r2SCAN gives CaLa2B10O19 (C2) a phonon entropy at 50 K of 19 J/(mol K), a phonon entropy at 100 K of 83 J/(mol K), a phonon entropy at 200 K of 234 J/(mol K), a phonon entropy at 298 K of 381 J/(mol K), a phonon entropy at 600 K of 755 J/(mol K) and a phonon entropy at 1000 K of 1110 J/(mol K).
r2SCAN predicts that CePdH4 (Cmcm) has an E_hull of 0.0 meV atom⁻¹, a cohesion energy of 3.43 eV atom⁻¹, a total density of states (TDOS) at EF of 0.17 per eV per atom, a bare Sommerfeld coefficient of 2.40 mJ/(mol K²) and a density of 6.72 g/cc.
r2SCAN gives Nb4FeNi (P4/mcc) an E_hull of 34 meV atom⁻¹, a cohesion energy of 5.90 eV atom⁻¹, a total density of states (TDOS) at EF of 0.90 per eV per atom, a bare Sommerfeld coefficient of 12.66 mJ/(mol K²) and a density of 8.55 g/cc.
PBEsol+DMFT gives CoNi (P-3m1) a Sommerfeld coefficient γ of 29.32 mJ/(mol K²).